Calculations on AcZn2 (space group Imma) with r²SCAN with the coupling to phonons yield a Sommerfeld coefficient γ in r2SCAN of 14.69 mJ/(mol K²).
With r²SCAN with the coupling to phonons, we obtain for Au<sub>2</sub>In<sub>3</sub> (space group P-3m1, No. 164) a Sommerfeld coefficient γ in r2SCAN of 7.20 mJ/(mol K²).
Calculations on HfTiN (space group Cmmm) with r²SCAN with the coupling to phonons yield a Sommerfeld coefficient γ in r2SCAN of 4.13 mJ/(mol K²).
Calculations on Tb<sub>2</sub>Al (space group Pnma, No. 62) with r²SCAN with the coupling to phonons yield a Sommerfeld coefficient γ in r2SCAN of 8.37 mJ/(mol K²).
Calculations on CsHo<sub>2</sub>Te<sub>3</sub> (space group R3m, No. 160) with r²SCAN with the coupling to phonons yield a Sommerfeld coefficient γ in r2SCAN of 5.29 mJ/(mol K²).
Calculations on TmPt7Sn2 (space group I4/mmm) with r²SCAN with the coupling to phonons yield a Sommerfeld coefficient γ in r2SCAN of 12.27 mJ/(mol K²).
With r²SCAN with the coupling to phonons, we obtain for Th<sub>2</sub>Pt<sub>3</sub>Al<sub>5</sub> (space group Cmc2<sub>1</sub>, No. 36) a Sommerfeld coefficient γ in r2SCAN of 10.41 mJ/(mol K²).
With r²SCAN with the coupling to phonons, we obtain for Tm<sub>4</sub>Pd<sub>3</sub>Ge (space group Pmm2, No. 25) a Sommerfeld coefficient γ in r2SCAN of 17.80 mJ/(mol K²).